{"formula": "tetragonal CsCa₃SiAs", "sg": "P4/nmm, #129", "xc": "r²SCAN", "unit cell volume [Å³]": 397.0, "number of atoms in the cell": 12}
{"formula": "triclinic K₇LaIrTa₇O₂₄", "sg": "P1, #1", "xc": "r²SCAN", "unit cell volume (Z = 1) [Å³]": 508.0}
{"formula": "cubic niobium phosphide", "sg": "Fm3̄m, #225", "xc": "r²SCAN", "unit cell volume (Z = 4) [Å³]": 130.0}
{"formula": "monoclinic SnSi₃O₈", "sg": "P2/m, #10", "xc": "MACE-MPA-0 (machine-learned potential)", "unit cell volume [Å³]": 109.5, "number of formula units Z": 1}